DFT results

[DFT (r2SCAN)] tetragonal RhRu4Y5 (space group P4/mmm): ΔHf = -0.42 eV per atom
[r2SCAN+rVV10 with HSE06 band edges] Mg2SiO4 (010) (Pnma) on top of Sc2O3 (100) (Ia-3): Ev(film) - Ev(substrate) = -1.00 eV, Ec(film) - Ec(substrate) = 0.0932 eV
[r2SCAN+rVV10] C6H9BBr3P (space group P21/c): CBM effective mass = 4.90 m_e
[r2SCAN+rVV10] CoMnTe2 (space group P-4m2): maximum spin moment within an atomic sphere = 3.87 Bohr magnetons
[r2SCAN with HSE06 band edges] Nb3Ca on amorphous ZrO2 (remark: a learned potential made the glass; doubtful): EF − Ev at the interface = 4.384 eV
[DFT (r2SCAN)] trigonal InBa3Sb2O9 (space group P-3m1): reflectivity (450 nm) = 7 %, reflectivity (550 nm) = 5 %, reflectivity (633 nm) = 9 %, reflectivity (650 nm) = 10 %
[r2SCAN+rVV10] monoclinic PtAg7 (space group C2/m): ΔHf = -0.01 eV per atom
[HSE06+SOC] orthorhombic Ba(OH)2·H2O (space group Pmc21), electrons in the conduction band: thermopower S with 1e+18 carriers/cm³ at 900 K = -549 uV/K, thermopower S with 1e+19 carriers/cm³ at 900 K = -352 uV/K, thermopower S with 1e+20 carriers/cm³ at 900 K = -168 uV/K